Calculated properties

Crystal  Symmetry  expt.  Method  E_form [eV per atom]
orthorhombic KCN  Pmmn  KCN (Fm-3m): formation enthalpy -113 kJ/mol (298 K)  r²SCAN+D4  -0.38